Compound & Symmetry & System & Theory & Remark & Result \\
\hline
chalcopyrite CuGaSe2 & I-42d & - & r2SCAN & - & mean linear thermal expansion (1000 K) 10.5 ppm/K; mean linear thermal expansion (1300 K) 10.5 ppm/K \\
BaSi7P10 & P1 & Al on Si's site, site 1a at 0.49 0.64 0.52, in the growth that favours it most & r²SCAN with HSE06 band edges & further charges may be stable & formation energy with Fermi level in mid gap 0.54 eV \\
HfZrO4 & Pc & La on Zr's site next to Sc on Hf's site, an ordered alloy & PBE0 & the host may rearrange around La_Zr–Sc_Hf(+2); the host may rearrange around La_Zr–Sc_Hf(+1) & transition level above valence band (+2/+1) 0.77 eV \\
Sc2CoSi2 & C2/m & (010) surface, ending in Sc2CoSi2 over Sc2CoSi2 & r2SCAN & - & tensile surface stress averaged over directions 1.1 N/m \\
HfPdAu & I4mm & - & r2SCAN & - & reflectance (450 nm) 44 %; reflectance (550 nm) 41 %; reflectance (633 nm) 34 %; reflectance (650 nm) 33 % \\
tetragonal CrCuNi$_4$ & P4/mmm, tetragonal & - & r²SCAN + spin-orbit coupling & - & magnetic anisotropy constant 0.20 MJ/m³; magnetic anisotropy energy 0.081 meV per magnetic atom; magnetic anisotropy field 1.9 T; magnetic hardness parameter 1.87; bound on the energy product 14 kJ/m³; spin magnetisation 0.27 T \\
TiRuRhIn & F-43m & - & HSE06 & - & calculated band gap 0.00 eV \\
WTaNbRu3 & P4mm & - & HSE06 & - & calculated band gap 0.00 eV \\
trigonal Li$_2$MgSe$_2$ & P3m1, trigonal & bands: hse06, direction: fastest, kelvin: 300, field: 100, length: 50 & ensemble Monte Carlo (on r²SCAN's valleys corrected by HSE06) & with the atoms held under strain & maximum drift velocity of electrons 1.58 10⁷ cm/s; field at which electrons reach 90% of their maximum velocity 110 kV/cm; field at the electrons' peak velocity 150 kV/cm; fall of the electrons' velocity between the field of its maximum and twice that field 24 %; drift velocity of electrons at 100 kV/cm 1.28 10⁷ cm/s; mean energy of electrons at 100 kV/cm 0.092 eV \\
MnIn2Se2S2 & R3m & - & HSE06 & - & calculated least direct gap 0.59 eV \\
AlGaGe4Sb2 & I-4 & - & PBEsol & - & volume 26.1 Å³/atom \\
tetragonal Rh$_4$Sb$_3$Sr$_2$Zr & P$\bar{4}$m2, tetragonal & - & r2SCAN & - & resistivity times mean free path along worst axis 33.1 ×10⁻¹⁶ Ω m² \\
orthorhombic Dy$_3$O$_7$Ta & C222$_1$, orthorhombic & - & r²SCAN0 & - & static dielectric constant 20.3 \\
C5H4BF3N2O3 & Pca21 & - & r²SCAN+rVV10 & - & mean Bader basin volume (C) 10.1 Å³; mean Bader basin volume (H) 5.2 Å³; mean Bader basin volume (B) 1.1 Å³; mean Bader basin volume (O) 15.6 Å³; mean Bader basin volume (N) 8.0 Å³; mean Bader basin volume (F) 16.6 Å³ \\
tetragonal Ba$_2$N$_2$OZr & P4/nmm, tetragonal & - & B3LYP & - & calculated band gap 2.28 eV \\
Mn2Co & C2/m & - & r2SCAN & - & states at the Fermi level per eV per atom of its element (Mn 3d) 0.48; states at the Fermi level per eV per atom of its element (Co 3d) 0.36 \\